Computed values

Crystal; Space group; System; Method; Magnetic moment [μ_B/atom]
CoPt2Pd; P4/mmm; spins parallel; OFR2; 0.7
Sc2MnOs3; P63/mmc; -; r²SCAN; 0.0
Pd5TlSe; P4/mmm; -; r²SCAN; 0.0
Sc6As5Te; C2/m; -; r²SCAN; 0.0
La6Rh3Pd; P21/m; -; GGA-PBEsol; 0.0
Li4CrSbO6; C2; -; r²SCAN+U; 0.0
YLuCu4O8; I-4; -; optPBE-vdW; 0.1
CaCoNp2N4; Cmcm; -; r²SCAN; 0.4
LiMo3O4(PO4)3; P-1; -; r²SCAN+U; 0.0
FePtGa2; P4/mmm; on the lattice of FeNiGa2; v2-sregTM; 0.0
HfAl4C4; P-3m1; -; r²SCAN; 0.0
Ca2NiTeO6; P21/c; -; r²SCAN+U; 0.0
padmaite (BiPdSe); -; -; r²SCAN; 0.0
BaAg(SO4)2; C2/m; -; r²SCAN; 0.0
ScTiVN3; Imm2; -; r²SCAN; 0.0
Gd3InN; Pm-3m; -; r²SCAN; 4.4